First-principles data

compound, symmetry, theory, result
Se, Pm-3m, CHGNet 0.3.0 (machine-learned potential), volume of the unit cell 21.82 Å³; number of atoms in the cell 1
TaMn2Al5, I4/mmm, DFT-r2SCAN, volume of the conventional unit cell (16 atoms) 232.2 Å³
NiSiO3, R3c, DFT-HSE06, unit cell volume (hexagonal axes) 251.6 Å³; number of atoms in the cell 30; volume per atom 8.385 Å³
HfMoNbN3, Imm2, DFT-PBEsol, unit-cell volume 128.5 Å³; number of formula units Z 2
Pd4ZnAl3, R3, DFT-r2SCAN, unit cell volume (hexagonal axes) 345.4 Å³; number of atoms in the cell 24
NdCrO4, I4_1/amd, r2SCAN+U, unit cell volume (24 atoms) 344.2 Å³
TiV2Mn, Fm-3m, MACE-MPA-0 (machine-learned potential), volume of the conventional unit cell 212.7 Å³; number of formula units Z 4
LaPtGe, P6_3/mmc, MACE-MPA-0 (machine-learned potential), unit cell volume 140.7 Å³; number of atoms in the cell 6
SrY3Mg4, P4/mmm, PET-OMat-S (machine-learned potential), volume of the unit cell (8 atoms) 234.2 Å³
Heusler Ru2MnSi, Fm-3m, DFT-r2SCAN, unit cell volume (Z = 4) 204.3 Å³; volume per atom 12.77 Å³
K2SiO3, P21/c, "PET-OMATPES (a learned potential that was trained on r2SCAN), at its own relaxed structure and not DFT's", volume of the conventional unit cell (Z = 12) 1201 Å³; volume per atom 16.68 Å³
PdCo5Al6, C2/m, MACE-MPA-0 (machine-learned potential), unit cell volume 289.8 Å³; number of formula units Z 2; volume per atom 12.08 Å³
CrSi23O48, C2, DFT-r2SCAN, cell volume (Z = 2) 1829 Å³
Zn3Mn2Si4O14, C2/c, r2SCAN+U, unit cell volume 1042 Å³; number of formula units Z 4
AuBe, Pm-3m, PET-MAD-S 1.6 (machine-learned potential), cell volume V 26.07 Å³; number of formula units Z 1; volume per atom 13.03 Å³
Mo3O4, P6_3/m, DFT-r2SCAN, unit cell volume 174.7 Å³; number of formula units Z 2
Ac2MgHfO6, P2_1/c, DFT-HSE06, unit-cell volume (Z = 2) 273.0 Å³
Sc8AsP3Se4, R-3m, SevenNet-0 (machine-learned potential), "cell volume V (hexagonal axes, 48 atoms) 966.0 Å³"
Sr2AlTaO6, P4/mmm, DFT-PBE, volume of the unit cell 124.2 Å³; number of atoms in the cell 10
EuMnO3, Pnma, r2SCAN+D3, conventional cell volume 223.0 Å³; number of atoms in the cell 20
InAl3N4, R3m, DFT-HSE06, unit cell volume (hexagonal axes) 278.1 Å³; number of atoms in the cell 24
RuAl2, I4/mmm, DFT-PBEsol, unit cell volume 82.01 Å³; number of atoms in the cell 6
HfNi4Pd, F-43m, DFT-PBEsol, volume of the conventional unit cell 297.4 Å³; number of formula units Z 4; volume per atom 12.39 Å³
wurtzite GaP, -, DFT-PBEsol, unit cell volume (4 atoms) 82.45 Å³
Y2PdZnO6, R-3, DFT-PBEsol, "unit cell volume (hexagonal axes, Z = 3) 346.8 Å³"
Sm5Fe2Ga, I4/mcm, DFT-r2SCAN, cell volume V (32 atoms) 821.8 Å³
BaIn2O4, P2_1/m, DFT-HSE06, unit cell volume (Z = 2) 219.6 Å³
ZrMoN2, P-3m1, DFT-PBEsol, cell volume V (4 atoms) 43.42 Å³
CaPbTe2, R-3m, PET-OMAD-S (machine-learned potential), "unit cell volume (hexagonal axes, 12 atoms) 392.5 Å³"
LaPb3, Pm-3m, DFT-r2SCAN, unit cell volume 121.1 Å³; number of formula units Z 1; volume per atom 30.29 Å³
MgPbBi2, P4/mmm, MS-B86bl, unit cell volume (4 atoms) 115.2 Å³
rutile NbO2, -, MACE-MPA-0 (machine-learned potential), unit cell volume 73.37 Å³; number of formula units Z 2; volume per atom 12.23 Å³